Computed values

MnIr3 (Pm-3m) | GGA-PBEsol | cell volume V (Z = 1): 53.80 Å³
OSb3Zr5 (P63/mcm) | r²SCAN | cell volume: 353.2 Å³ | number of atoms in the cell: 18 | volume per atom: 19.62 Å³